When Th2Zn in I4/mcm is calculated with PBEsol, the volume of the conventional unit cell is 308.1 Å³ and the number of formula units Z is 4. When YPd2Si in P63/mmc is calculated with r²SCAN+rVV10, the volume of the conventional unit cell is 142.4 Å³, the number of formula units Z is 2 and the volume per atom is 17.80 Å³. We ran r2SCAN on chalcopyrite silver indium ditelluride and found that its volume of the conventional unit cell is 544.9 Å³ and its number of formula units Z is 4. We ran PBEsol on Cs2HgGeSe4 in I-4 and found that its volume of the conventional unit cell (16 atoms) is 536.2 Å³. We ran mBEEF on Ti2PdSi2 in Immm and found that its volume of the conventional unit cell is 147.3 Å³, its number of atoms in the cell is 10 and its volume per atom is 14.73 Å³. When Ge2Si5 in Cm is calculated with GFN1-xTB (tight binding), the volume of the conventional unit cell is 633.3 Å³ and the number of formula units Z is 4. We ran r²SCAN+D3(BJ) on Hg5S2Se2Te in R3m and found that its volume of the conventional unit cell (hexagonal axes, 30 atoms) is 862.5 Å³. When WMoS3Se in Pmn21 is calculated with HSE06+D3, the volume of the conventional unit cell is 221.1 Å³, the number of formula units Z is 2 and the volume per atom is 18.43 Å³. When K2BeSi4O10 in P21/c is calculated with r2SCAN, the volume of the conventional unit cell is 934.3 Å³ and the number of formula units Z is 4. We ran r2SCAN on Hf2RuNiBi2 in I-42d and found that its volume of the conventional unit cell is 500.0 Å³, its number of formula units Z is 4 and its volume per atom is 20.83 Å³. When In2Ga3N5 in I-4m2 is calculated with r²SCAN+D4, the volume of the conventional unit cell (20 atoms) is 256.7 Å³ and the volume per atom is 12.83 Å³. When Ba8IrPdAu2 in P2/m is calculated with r2SCAN, the volume of the conventional unit cell (12 atoms) is 550.8 Å³. When Ba2AlTaO6 (barium aluminum tantalate) in P4/mmm is calculated with HSE06, the volume of the conventional unit cell (Z = 1) is 127.8 Å³. We ran r²SCAN+SOC on Ta2V3Ge in R-3m and found that its volume of the conventional unit cell (hexagonal axes) is 268.6 Å³, its number of formula units Z is 3 and its volume per atom is 14.92 Å³. When SnGeSTe in R3m is calculated with r2SCAN, the volume of the conventional unit cell (hexagonal axes) is 322.7 Å³, the number of formula units Z is 3 and the volume per atom is 26.89 Å³. We ran PET-MAD-S 1.6 (machine-learned potential) on Ge5S3Se2 in R-3m and found that its volume of the conventional unit cell (hexagonal axes) is 626.8 Å³ and its number of formula units Z is 3. We ran r²SCAN+rVV10 on BaCdSiS4 in Ama2 and found that its volume of the conventional unit cell is 2164 Å³ and its number of formula units Z is 12. We ran r²SCAN+D4 on As2Te3 (arsenic(III) telluride) in Pnma and found that its volume of the conventional unit cell (20 atoms) is 665.6 Å³ and its volume per atom is 33.28 Å³. When Mn3CoFe6Ni6 in I4mm is calculated with PBEsol, the volume of the conventional unit cell is 350.0 Å³, the number of formula units Z is 2 and the volume per atom is 10.94 Å³. We ran r2SCAN on LaTiO3F in Pnma and found that its volume of the conventional unit cell (Z = 4) is 321.6 Å³. We ran Stillinger-Weber (force field) on Zn2SSe in R3m and found that its volume of the conventional unit cell (hexagonal axes) is 257.1 Å³ and its number of atoms in the cell is 12. When PtTe2 in P-3m1 is calculated with r²SCAN+rVV10, the volume of the conventional unit cell (3 atoms) is 75.06 Å³. We ran r²SCAN+rVV10 on CH in Pnma and found that its volume of the conventional unit cell is 68.32 Å³ and its number of formula units Z is 4. We ran r2SCAN on Nb2VC2 in Immm and found that its volume of the conventional unit cell is 121.2 Å³ and its number of atoms in the cell is 10.